First-principles data

[an optimally tuned hybrid (PBE-based, with a spin-orbit correction)] Bi3S4Cl (R3m, rhombohedral): theoretical difference between the minimum direct gap and the fundamental gap with the optimally tuned hybrid functional = 0.06 eV
[an optimally tuned hybrid (PBE-based, with a spin-orbit correction)] GaSiTe (R-3m, rhombohedral): theoretical difference between the minimum direct gap and the fundamental gap with the optimally tuned hybrid functional = 0.47 eV
[an optimally tuned hybrid (PBE-based, with a spin-orbit correction)] Ba2MgTeO6 (Fm-3m): theoretical difference between the minimum direct gap and the fundamental gap with the optimally tuned hybrid functional = 0.00 eV
[an optimally tuned hybrid (PBE-based)] HoGaO3 (Pnma) (remark: 4f levels left out): theoretical difference between the minimum direct gap and the fundamental gap with the optimally tuned hybrid functional = 0.00 eV, tuned fraction of short-range exact exchange = 26.4 %, Wannier spread Ω of the orbital used for tuning = 1.18 Å²